| Crystal | Space group | Case | Method | Remark | Result |
|---|---|---|---|---|---|
| P2S3 | Pmn21 | sheet, 3 layers | r²SCAN+D3(BJ) | - | calculated lowest direct bandgap 2.623 eV |
| hexagonal barium cuprate | P63/mmc, hexagonal | - | r²SCAN+U | - | barium 5p occupation number per atom 5.9; occupied Ba 5p band center relative to the valence band maximum -10.69 eV; copper 3d occupation number per atom 9.3; occupied Cu 3d band center relative to the valence band maximum -3.45 eV; oxygen 2p occupation number per atom 5.2; occupied O 2p band center relative to the valence band maximum -2.05 eV |
| SmCoO3 | Pnma | (010) surface, ending in half a plane of Co over O, from the bulk band edges | HSE | 4f levels left out | conduction band minimum below the vacuum level 4.0 eV |
| cubic ordered In0.5Ga0.5F3 | Fm-3m, cubic | - | HSEsol | - | formation enthalpy -2.7 eV per atom |
| hexagonal AlGdNi | P-62m, hexagonal | (10-10) slab, slab thickness = 17.7 Å | GGA-PBEsol | - | ⟨dNN⟩ 2.636 Å; film thickness (nucleus to nucleus) 16.79 Å; minimum nearest-neighbour distance 2.485 Å |
| I4/mmm K2MgH4(001) on a P-4m2 InGaAs2(100) [zincblende (110)] substrate | - | - | r²SCAN+rVV10 | - | work per unit area to separate the interface into two free surfaces 0.491 J/m2; shortest nearest-neighbour distance across the interface 1.84 Å; potential step due to the interface dipole -3.05 eV |
| rhombohedral NY2 | R-3m, rhombohedral | (0001) slab | r²SCAN | - | surface ionization potential (IP) 3.8 eV |
| triclinic CaCr2O14P4 | P1, triclinic | - | r²SCAN+U | - | K0 90 GPa |
| monoclinic Ho3LaS6 | P21/m, monoclinic | - | r²SCAN | - | K0 78 GPa |
| Nb7B4C4 | Immm | - | r²SCAN | - | ratio of the two largest principal plasma energies (smaller/larger) 0.95; solar absorptance αs (flat surface) 43 %; luminous transmittance in daylight (200 nm film) 0.00 %; plasmonic quality factor −ε1/ε2 at 555 nm 0.00; optical reflectance for 555 nm light 58 %; 555 nm reflectivity contrast between light polarizations 22 points |
| triclinic Bi7Nb3O18 | P1, triclinic | Sn(Bi), position 1a, x/a = 0.91, y/b = 0.71, z/c = 0.41 | r²SCAN with HSE06 band edges | - | zero-phonon line (ZPL) for electron capture at q = 0 1.87 eV; Franck-Condon shift dFC for capture of an electron by a center of charge 0 1.04 eV; mean phonon energy ħω for electron capture at q = 0 52 meV; classical barrier for nonradiative electron capture in the 0 charge state 0.17 eV; luminescence band maximum for radiative capture of an electron by the defect with charge 0 0.83 eV; emission bandwidth at 300 K for electron capture by a center of charge 0 0.63 eV |
| rhombohedral GeIn2O6Zn | R3, rhombohedral | - | r²SCAN | - | total magnetic moment per atom 0.0 μB per atom |
| monoclinic CeK3La2Se6 | C2/m, monoclinic | - | r²SCAN+rVV10 | - | spin splitting between the valence band edges 1.53 eV; CBM offset between the two spin channels 0.05 eV |
| HfZr2Co3Zn3In3 | Imm2 | +1.5% biaxial strain in the (001) plane, other dimensions held | r²SCAN | - | calculated band gap 0.0 eV |
| L-antimony(III) oxide fluoride | - | conduction-band electrons | HSE06+SOC | - | Seebeck coefficient α for a doping density of 1e+18/cm³ at 900 K -700 uV/K; Seebeck coefficient α for a doping density of 1e+19/cm³ at 900 K -502 uV/K; Seebeck coefficient α for a doping density of 1e+20/cm³ at 900 K -307 uV/K; Seebeck coefficient α for a doping density of 1e+21/cm³ at 900 K -140 uV/K |
| orthorhombic Au6Zn5 | Immm, orthorhombic | - | r²SCAN | - | mean net atomic charge of Au from Bader analysis -0.52 e; mean net atomic charge of Zn from Bader analysis 0.63 e |